Simulation summary

crystal & symmetry & theory & result \\
\hline
tetragonal BaLiTeF & P4/nmm, No. 129 & r²SCAN & cell volume 198.5 Å³; number of formula units Z 2; volume per atom 24.81 Å³ \\
orthorhombic FeCs3O4 & Pnma, No. 62 & r2SCAN+U & cell volume 723.5 Å³; number of atoms in the cell 32 \\
CuRuNb2 & P4/mmm & PET-OMat-S (machine-learned potential) & cell volume (Z = 3) 188.2 Å³ \\
tetragonal InPdSb4 & P4/mmm, No. 123 & TM & cell volume 159.5 Å³; number of atoms in the cell 6 \\
trigonal MnRa2Cl6 & P-3, No. 147 & r2SCAN+U & cell volume (9 atoms) 245.5 Å³; volume per atom 27.28 Å³ \\
cubic TiBaO3 & - & DFT-LDA & cell volume 61.72 Å³; number of formula units Z 1 \\
tetragonal SnGa2MgAs4 & I-42m, No. 121 & r2SCAN+rVV10 & cell volume (Z = 2) 397.4 Å³ \\
orthorhombic SnPbS2 & Amm2, No. 38 & vdW-DF-C09 & cell volume (Z = 2) 196.9 Å³; volume per atom 24.61 Å³ \\
hexagonal Hf3N & P6322, No. 182 & r²SCAN & cell volume (Z = 2) 139.0 Å³; volume per atom 17.37 Å³ \\
CaFeOS & Cmc21 & GGA-PBE & cell volume 270.6 Å³; number of formula units Z 4 \\
monoclinic Zn4AgIr & C2/m, No. 12 & r²SCAN & cell volume (12 atoms) 172.4 Å³ \\
tetragonal AlAu2Ti5 & I4/mmm, No. 139 & r²SCAN & cell volume 268.5 Å³; number of formula units Z 2; volume per atom 16.78 Å³ \\
monoclinic CeNaCsS3 & P21/m, No. 11 & r2SCAN+rVV10 & cell volume 361.6 Å³; number of atoms in the cell 12 \\
Zr2V3Ir & R-3m & r²SCAN & cell volume (hexagonal axes, 18 atoms) 297.1 Å³; volume per atom 16.51 Å³ \\
Fe3CoPd2Ni6 & P4mm & EAM (force field) & cell volume (Z = 1) 142.0 Å³ \\
rhombohedral Mg3ZnS3Se & R3m, No. 160 & r²SCAN & cell volume (hexagonal axes) 545.2 Å³; number of formula units Z 3; volume per atom 22.72 Å³ \\